Calculated properties

compound, space group, system, theory, remark, result
BeCd₃Se₂Te₂, "Pmm2, orthorhombic", on the lattice of BeZn3Se2Te2, DFT-PBEsol, -, average nearest-neighbor distance 2.440 Å; mean bond length between the Cd site and its 4 nearest neighbours 2.567 Å
AlB4P5, Imm2, -, MACE-MPA-0 (machine-learned potential), without LO-TO splitting, ω_max(Γ) 505 cm^-1
PdSbAs, "P2₁3, cubic", -, DFT-r2SCAN, -, real permittivity ε′ at 633 nm 8.5; imaginary part of the dielectric constant at a wavelength of 633 nm 35
Lu₅GaS₉, "P-1, triclinic", -, DFT-r2SCAN, -, Bader volume averaged over Lu sites 13.7 Å3; Bader volume averaged over Ga sites 13.0 Å3; Bader volume averaged over S sites 30.7 Å3
NbRh₄Ga₃, "Pmma, orthorhombic", -, DFT-r2SCAN, -, wavelength of the reflectance dip 460 nm; reflectance R(λ_dip) 47 %
CaAuZnAl₂, "Imm2, orthorhombic", -, DFT-r2SCAN, -, Ca-site Vzz 1.97 ×10²¹ V/m²; (Vxx − Vyy)/Vzz at the Ca site 0.03; magnitude of the Ca quadrupole coupling constant 1.94 MHz; max. NQR freq. (Ca) 0.415 MHz; Zn-site Vzz -0.86 ×10²¹ V/m²; (Vxx − Vyy)/Vzz at the Zn site 0.65
Ca3Rh2Ge4, C2/m, -, DFT-r2SCAN, -, real permittivity ε′ at 633 nm 1.4; imaginary part of the dielectric constant at a wavelength of 633 nm 17
Sb₃₂O₄₇Te, "P1, triclinic", -, r²SCANh, -, E_form -1.3 eV/atom
AgCuAl₂Te₄, "I-42m, tetragonal", -, r²SCAN+rVV10, -, conduction-band effective mass parallel to the ab plane 0.16 m_0; electron effective mass along c 0.22 m_0
ScZr₂InB, "P4/mmm, tetragonal", -, DFT-r2SCAN, -, orbital-resolved DOS at EF for Sc 3d (eV⁻¹ per Sc atom) 0.56; orbital-resolved DOS at EF for Zr 4d (eV⁻¹ per Zr atom) 0.79; orbital-resolved DOS at EF for In 5s (eV⁻¹ per In atom) 0.002; orbital-resolved DOS at EF for In 5p (eV⁻¹ per In atom) 0.027; orbital-resolved DOS at EF for B 2p (eV⁻¹ per B atom) 0.17
Cs6H2ClF3, C2/m, -, r²SCAN+rVV10, -, E_form -1.9 eV/atom
Pt₇Sn, "Fm-3m, cubic", -, DFT-r2SCAN, -, second-order elastic constant C11 300 GPa; second-order elastic constant C12 216 GPa; second-order elastic constant C44 53.7 GPa